{"formula": "ordered Mg0.125Zn0.5Cd0.375S0.25Se0.25Te0.5", "sg": "No. 1", "xc": "hybrid DFT (HSE06)", "mixing energy relative to Zn2Cd2SSeTe2 and Mg2Zn2SSeTe2 in the P-4 structure [meV/atom]": -0.019}